DFT results

At the DFT (r2SCAN) level, the (110) surface of Y8Al [I4/mmm] (7.4 Å film) shows a mean NN distance of 3.294 Å, an extent of the slab's atomic coordinates along the surface normal of 4.631 Å and a minimum nearest-neighbour distance of 3.283 Å.
According to DFT (r2SCAN), Ru6Al5Sn [Cmmm, orthorhombic] (same cell size and shape as Ru6Al5Ge) has a mean NN distance of 2.551 Å and an average nearest-neighbor distance at the 8-coordinate Sn site of 2.617 Å.
At the DFT (r2SCAN) level, HfZrRuZn [I4/mmm, tetragonal] (same cell size and shape as HfNbRuZn) shows a mean NN distance of 2.771 Å and an average nearest-neighbor distance at the 14-coordinate Zr site of 2.971 Å.
According to DFT (r2SCAN), Ba2RuFeO6 [Fm-3m, cubic] (+1.5% axial strain along [111] at fixed cross-section) has a mean NN distance of 2.165 Å, a minimum distance from Ba to its nearest neighbors of 2.841 Å and a distance from Ba to its farthest first-shell neighbor of 2.871 Å.
According to DFT (r2SCAN), PtS [P42/mmc] (+2.25% shear strain between [110] and [001]) has a mean NN distance of 2.320 Å, a minimum distance from Pt to its nearest neighbors of 2.320 Å and a distance from Pt to its farthest first-shell neighbor of 2.324 Å.
According to DFT (PBEsol), Mn2ZnC (11-20) [R3m, rhombohedral] (d_slab = 5.6 Å) has a mean NN distance of 2.028 Å, an extent of the slab's atomic coordinates along the surface normal of 4.262 Å and a minimum nearest-neighbour distance of 1.845 Å.
According to DFT (r2SCAN), zinc diphosphide (ZnP2) [I4122, tetragonal] (same cell size and shape as CdP2) has a mean NN distance of 2.358 Å and an average nearest-neighbor distance at the 4-coordinate Zn site of 2.630 Å.
At the DFT (PBEsol) level, potassium hexabromoplatinate(IV) (K2PtBr6) [P4/mnc, tetragonal] ((001) biaxial strain, ε∥ = +2.25%, ε⊥ = 0) shows a mean NN distance of 2.689 Å, a minimum distance from Br to its nearest neighbors of 2.475 Å and a distance from Br to its farthest first-shell neighbor of 2.477 Å.